Simulation summary

formula & space group & method & occupied Br 4p band centre relative to the VBM [eV] \\
\hline
Cs3Sr2PbBr9 & P-3m1 & r²SCAN+rVV10 & -1.27 \\